DFT results

Experiment gives Mg0.5Zn0.5O (alloy) a band gap of 4.5 eV (film, metastable solid solution). At the HSE06@PBE level, ordered Mg0.5Zn0.5O [No. 123] ([001], [100] shear strain component = +3%) shows a theoretical E_gap of 3.5 eV.

At the PBEsol level, CoCuSi4 [No. 166] shows a theoretical E_gap of 0.0 eV.